Calculated properties

formula, symmetry, functional, result
La2Ge9, Pmmn, r²SCAN, ρλ along the worst axis 102 ×10⁻¹⁶ Ω m²
Ca3Ir2Ga4, C2/m, r²SCAN, ρλ along the worst axis 54.5 ×10⁻¹⁶ Ω m²
ZrNi6In, "P4/mmm, #123", r²SCAN, ρλ along the worst axis 22.8 ×10⁻¹⁶ Ω m²; spin polarization P of the electric current 8 %
Sr3Au2Zn3, "Cmcm, #63", r²SCAN, ρλ along the worst axis 39.2 ×10⁻¹⁶ Ω m²
Pd5Au6Bi, "Immm, #71", r²SCAN, ρλ along the worst axis 20.7 ×10⁻¹⁶ Ω m²
SrCu2AlS4, "I-42m, #121", r²SCAN, ρλ along the worst axis 344 ×10⁻¹⁶ Ω m²
VCrAlC, R3m, r²SCAN, ρλ along the worst axis 35.5 ×10⁻¹⁶ Ω m²
SmCo4B4, P42/n, r²SCAN, ρλ along the worst axis 50.4 ×10⁻¹⁶ Ω m²
CoNi2InB, P4/mmm, r²SCAN, ρλ along the worst axis 26.9 ×10⁻¹⁶ Ω m²
YScMo2C3, Cm, r²SCAN, ρλ along the worst axis 51.1 ×10⁻¹⁶ Ω m²
Fe2CoPtN, "P4/mmm, #123", r²SCAN, ρλ along the worst axis 15.3 ×10⁻¹⁶ Ω m²; spin polarization P of the electric current -9 %
MgHfPd2Ga2, "P-3m1, #164", r²SCAN, ρλ along the worst axis 11.9 ×10⁻¹⁶ Ω m²
Sc2Ir3Al, "Cmmm, #65", r²SCAN, ρλ along the worst axis 102 ×10⁻¹⁶ Ω m²
NiSbF, "Pmmn, #59", r²SCAN, ρλ along the worst axis 24.2 ×10⁻¹⁶ Ω m²; spin polarization P of the electric current 8 %
Ca2AuZn, Amm2, r²SCAN, ρλ along the worst axis 22.9 ×10⁻¹⁶ Ω m²
Th2Pt3CuAl4, "P-4m2, #115", r²SCAN, ρλ along the worst axis 41.7 ×10⁻¹⁶ Ω m²; spin polarization P of the electric current 4 %
AgMnSeF2, "P4/mmm, #123", r²SCAN, ρλ along the worst axis 40.1 ×10⁻¹⁶ Ω m²; spin polarization P of the electric current 35 %
TbPd2Ga, "Pnma, #62", r²SCAN, ρλ along the worst axis 23.2 ×10⁻¹⁶ Ω m²
Y2Au3Si, "Fmmm, #69", r²SCAN, ρλ along the worst axis 21.7 ×10⁻¹⁶ Ω m²
Hf3Ni2Ru, "P4/mmm, #123", r²SCAN, ρλ along the worst axis 14.5 ×10⁻¹⁶ Ω m²
BaIr2Ge2, "Fddd, #70", r²SCAN, ρλ along the worst axis 43.2 ×10⁻¹⁶ Ω m²
VCo5Ni6, "Immm, #71", r²SCAN, ρλ along the worst axis 14.6 ×10⁻¹⁶ Ω m²; spin polarization P of the electric current 18 %
CeTh3N4, Cmmm, r²SCAN, ρλ along the worst axis 16.2 ×10⁻¹⁶ Ω m²
Ta3As, C2/c, r²SCAN, ρλ along the worst axis 42.5 ×10⁻¹⁶ Ω m²